Calculated properties

[PET-MAD-S 1.6 (machine-learned potential)] In₃GaN₄ [Pm]: volume of the conventional unit cell = 115.5 Å³, number of formula units Z = 1
[r2SCAN+rVV10] Rb2Ni9In7 [P-3m1]: unit-cell volume (Z = 1) = 348.1 Å³